* NbRuRhPt [Pmmm]: r2SCAN electrons per atom (filled shells, Pt 5d) 8.7, band centre from the Fermi level (filled shells, Pt 5d) -4.29 eV
* Na2TeO3 [P21/c]: G0W0 with the Bethe-Salpeter equation (from r²SCAN) calculated optical gap by G0W0 and the Bethe-Salpeter equation 4.94 eV, energy of the lowest direct exciton by G0W0 and the Bethe-Salpeter equation 5.01 eV, calculated binding energy of the exciton that the optical gap counts 0.78 eV
* HfMoSn3Se10 [Cm]: r²SCAN+rVV10 energy of formation -0.6 eV per atom
* HfFe2Si2 [Pbcm]: r2SCAN largest atomic moment 2.12 μB, magnetisation 0.00 T, size of the spin polarisation at Fermi level 0.00 %, lead of parallel spins over the best other order -57 meV per magnetic atom
* Y2GaAl2 [C2/m]: r2SCAN shear modulus 50.8 GPa, Young's modulus 124 GPa, Poisson ratio 0.22, density 4.49 g/cm³, hydrostatic bulk modulus 74.7 GPa, universal anisotropy index 0.46
* RbLiErCl5 [C2/c]: r²SCAN+rVV10 (remark: 4f levels left out) energy above hull 38 meV/atom, density 3.16 g/cm³
* ZrTiAgAu [P4mm]: r2SCAN mean Bader charge (Zr) 1.03 e, mean Bader charge (Ti) 0.78 e, mean Bader charge (Ag) -0.66 e, mean Bader charge (Au) -1.16 e
* (01-15) 3R-CuGaO2 surface, a half layer of Cu termination above O: r2SCAN surface energy 1.3 J/m²
* (11-20) CsHgBiF6 surface [P312], film 6.2 angstroms in thickness: PBEsol calculated smallest direct gap 3.953 eV
* (10-12) Pt3Be2 surface [P-3m1]: r2SCAN surface energy 2.1 J/m²
* K2NaRhBr6 [P2_1/c]: r²SCAN+rVV10 energy above hull 24 meV/atom, cohesive energy 3.12 eV/atom, density 3.98 g/cm³
* Sr2LuWO6 [C2/m]: PBEsol density of states within about 0.2 eV of the Fermi level 0.332 states/eV per atom, shear modulus (Hill average) 57.92 GPa, Young's modulus (Hill average) 154.7 GPa, Poisson's ratio (Hill average) 0.335, longitudinal speed of sound in a polycrystal 5.470 km/s, transverse speed of sound in a polycrystal 2.724 km/s
* Y2Hf2O5Se2 [I4/mmm], interstitial H: HSE06 transition level above valence band (+1/-1) 1.29 eV, transition level below conduction band (+1/-1) 1.81 eV
* Ta2IrPd6 [C2/m]: r2SCAN permittivity at 633 nm (ε1) 3.1, permittivity at 633 nm (ε2) 26
* PaOBr3 [C2/m]: r²SCAN+rVV10 mean Bader charge (Pa) 2.69 e, mean Bader charge (O) -1.20 e, mean Bader charge (Br) -0.50 e
* SrCa2As2 [P-3m1], (0001)-plane biaxial strain: -1.2%: PBEsol static permittivity 14
* TiMnCoGe [F-43m]: r2SCAN energy above hull 172 meV/atom, cohesive energy 4.45 eV/atom, density 8.11 g/cm³
* Sc5Ge3 [P63/mcm]: MS2 lattice constant a 7.914 Å, lattice constant c 5.859 Å [measured: a = 7.94, c = 5.88 Å (hexagonal)]
* Mg2MnF6 [P42/mnm]: r²SCAN+U Curie Weiss temperature 0.74 K
* C24H30Cl2N6Pd [P-1]: r²SCAN+rVV10 nearest neighbours (H–C) 1.08 Å, nearest neighbours (N–C) 1.34 Å, nearest neighbours (C–C) 1.35 Å, nearest neighbours (Pd–C) 2.02 Å, nearest neighbours (Pd–Cl) 2.33 Å
* TeSeO4 [Cc]: r2SCAN powder d 5.23 pm/V, largest d with pump and harmonic polarised alike 9.68 pm/V, Miller ratio 0.141 pm/V
* Y5RuCu4 [P4/mmm]: r2SCAN resistivity rise at 300 K 0.35 % per K, resistivity at 77 K 5.2 μΩ cm, resistivity of 8nm wire along best of three axes at 300 K 35 μΩ cm, current weighted mean free path at 300 K 5.7 nm, Drude lifetime at 300 K 9.9 fs, electronic thermal conductivity by Wiedemann Franz at 300 K 28 W/(m K)
* WPt2Ag [P4/mmm]: r2SCAN (remark: metallic, and in good metals electrons carry most of the heat) bulk over shear modulus 2.35, longitudinal sound speed 4.29 km/s, transverse sound speed 2.24 km/s, mean sound speed 2.50 km/s, Debye temperature 297 K, minimum lattice thermal conductivity 0.78 W/(m K)
* LaInS3 [Pnma], Ho_{La}: HSE06 (remark: 4f levels left out) transition level above valence band (+2/0) 0.73 eV, transition level below conduction band (+2/0) 1.06 eV
* Y3In3Bi2O14 [C2]: DD-r²SCANH calculated band gap 3.1 eV
* V5WAl2 [P-4m2]: r2SCAN log moment slope with log volume 10.4, hydrostatic bulk modulus 173 GPa
* SrRh2Ge2 [I4/mmm]: r2SCAN rms displacement along one axis at 298 K (Sr) 0.086 Å, rms displacement along one axis at 298 K (Rh) 0.072 Å, rms displacement along one axis at 298 K (Ge) 0.077 Å
* (0001) Fe2Si surface [P-3m1]: r2SCAN surface energy 1.8 J/m²
* Ni2AlZr2N5 [I4/mmm]: r2SCAN density 6.38 g/cm³, energy above competing phases 268 meV/atom, cohesive energy 5.73 eV/atom, states at Fermi level 0.29 per eV per atom
* Sr2ZnAs [Amm2]: r²SCAN+rVV10 interband ε2 (0.5 eV) 4.1, interband ε2 (0.75 eV) 4.7, interband ε2 (1 eV) 4.9, interband ε2 (1.25 eV) 4.0, interband ε2 (1.5 eV) 4.7, interband ε2 (2 eV) 11
* CaAg2In2 [C2/m]: r2SCAN unscreened plasma energy of free electrons 5.46 eV, least unscreened plasma energy over polarisations 4.95 eV, lowest plasmon 10.17 eV, plasmonic quality −ε1/ε2 at 633 nm 0.42, sunlight absorbed by an opaque piece 34 %, daylight through a 10 nm film 26 %
* AgPdSe3 [C2/m]: r2SCAN permittivity at 633 nm (ε1) -2.3, permittivity at 633 nm (ε2) 14